First-principles data

Crystal, Space group, Case, Method, Remark, Result, measured
orthorhombic Sc4ZrIn, Pmmm, -, r2SCAN, -, unscreened plasma energy of free electrons 2.71 eV; least unscreened plasma energy over polarisations 2.05 eV; lowest plasmon 13.60 eV; plasmonic quality −ε1/ε2 at 633 nm 0.20; sunlight absorbed by an opaque piece 42 %; daylight through a 10 nm film 28 %, -
TiS, P63/mmc, -, r2SCAN, -, bulk modulus 145 GPa, -
orthorhombic VMo2Si6, C222, -, r2SCAN, -, net moment 0.00 μB per atom, -
(100)-oriented tetragonal TiMoVO6 surface, P4_2nm, 4.7 Å thick film, PBEsol, -, density of states within about 0.2 eV of the Fermi level 0.604 states/eV per atom, -
trigonal Sn3HfS3Se5, P3m1, -, r²SCANh, -, calculated smallest direct gap 1.891 eV; median energy of the optical transitions 5.573 eV, -
6H-zinc sulfide, -, "substitutional O impurity at the S site, Wyckoff site 2a, (x, y, z) = (0, 0, 0.13), atomic chemical potentials minimizing the defect formation energy", r²SCAN with HSE06 band edges, -, formation energy with Fermi level at valence band top (charge +2) 1.59 eV; formation energy with Fermi level at valence band top (charge 0) 0.62 eV; formation energy with Fermi level at valence band top (charge -1) 4.22 eV; formation energy with Fermi level at valence band top (charge -2) 8.11 eV, -
monoclinic AlHfO2(BO3), Cc, -, r2SCAN, -, net moment 0.00 μB per atom, -
tetragonal NiRh3Pt12, P4/mmm, -, r2SCAN, -, states at the Fermi level 1.29 per eV per atom, -
tetragonal La3Ni2O6 (La326), I4/mmm, at 2 GPa, PBEsol+DMFT, -, largest lasting moment of a d shell in the paramagnet 1.390 μB; largest instantaneous moment of a d shell 1.603 μB, -
trigonal Ag3Zn7Al, P3m1, -, r2SCAN, -, interband ε2 (3 eV) 9.6; interband ε2 (5 eV) 2.5, -
CaSeF6, R-3, holes, r²SCAN+SOC, -, Seebeck coefficient at 600 K (doping 1e+18 per cm³) 799 μV/K; Seebeck coefficient at 600 K (doping 1e+19 per cm³) 601 μV/K; Seebeck coefficient at 600 K (doping 1e+20 per cm³) 402 μV/K; Seebeck coefficient at 600 K (doping 1e+21 per cm³) 206 μV/K, -
V5Si3, I4/mcm, -, r2SCAN, -, energy of formation -0.62 eV per atom, formation enthalpy = -110.5 kcal/mol (298 K)
trigonal Hg3ZrO2F6, P-3m1, -, r²SCAN+rVV10 shifted to the HSE06 gap, -, onset of direct absorption at 1 per μm 3.99 eV; calculated onset above band gap 0.27 eV; onset of direct absorption at 10 per μm 5.85 eV; direct absorption at 589 nm 0.00 per μm; efficiency of an ideal solar cell 0.5 μm thick by direct absorption 0.1 %, -
tetragonal Mn12Zn4CN3, P4/mmm, -, r2SCAN, -, states at the Fermi level per eV per atom of its element (Mn 3d) 0.53; states at the Fermi level per eV per atom of its element (Zn 3d) 0.014; states at the Fermi level per eV per atom of its element (C 2p) 0.21; states at the Fermi level per eV per atom of its element (N 2p) 0.078, -
CdC4N2H4Cl2, C2/m, electrons, HSE06+SOC, -, highest power factor over relaxation time (300 K) 5.1 ×10¹⁰ W/(m K² s); highest power factor over relaxation time (600 K) 10 ×10¹⁰ W/(m K² s); highest power factor over relaxation time (900 K) 12 ×10¹⁰ W/(m K² s), -
cubic Ti4Fe3Cu, Im-3m, non-spin-polarized, r2SCAN, -, energy of formation -0.14 eV per atom, -
triclinic MgMnSiO5, P-1, -, r²SCAN+U, -, mean Bader charge (Mg) 1.78 e; mean Bader charge (Mn) 2.08 e; mean Bader charge (Si) 3.31 e; mean Bader charge (O) -1.43 e, -
rhombohedral Ba2SrSc4O9, R-3m, -, r2SCAN, -, energy of formation -3.51 eV per atom, -
Li3PrBi2, P-3m1, holes, r²SCAN+SOC, "The undoped crystal's own electrons and holes change the coefficient by 10 μV/K or more up to 10²⁰ per cm³ at 300 K, up to 10²⁰ at 600 K and up to 10²⁰ at 900 K, and the second set's often at heavier doping and lower temperature too. Those values, of which some even have their sign reversed, hang on the overlap, and on giving electrons and holes the same relaxation time. r2SCAN can close a real gap. In the DFT code and without spin-orbit coupling, HSE06 gives these bands no gap", Seebeck coefficient at 600 K (doping 1e+18 per cm³) -21 μV/K; Seebeck coefficient at 600 K (doping 1e+19 per cm³) -20 μV/K; Seebeck coefficient at 600 K (doping 1e+20 per cm³) -11 μV/K; Seebeck coefficient at 600 K (doping 1e+21 per cm³) 34 μV/K, -
tetragonal La2Ni4CuSi3, P-4m2, -, SevenNet-0 (machine-learned potential), -, shear modulus (Hill average) 27.35 GPa; Young's modulus (Hill average) 76.03 GPa; elastic constant C11 155.8 GPa; elastic constant C12 78.22 GPa; elastic constant C13 106.2 GPa; elastic constant C33 144.2 GPa, -
orthorhombic BaSi6ON8, Imm2, substitutional K impurity at the Ba site, DD-RSH-CAM, further charges may be stable, transition level above valence band (0/-1) 1.52 eV; transition level below conduction band (0/-1) 5.21 eV, -
tetragonal YCu9Sn2, P4/mbm, -, r2SCAN, -, bulk modulus 127 GPa, -
cubic La2Mn2O7, Fd-3m, -, r²SCAN+U, -, mean spins with what they induce (Mn) 3 μB, -
tetragonal Ni2CoCuIn8, P422, -, PBEsol, -, bulk modulus 89 GPa, -